Calculations on C10H8N2S2 [C2221] with r2SCAN+rVV10 yield an occupation n_3p per S atom of 3.9 and a DOS-weighted average of E − E_VBM over occupied S 3p states of -2.85 eV.

Calculations on orthorhombic Ti6Fe5 [Immm] with r2SCAN yield an interband imaginary permittivity ε″ at 3 eV of 28 and an interband imaginary permittivity ε″ at 5 eV of 9.7.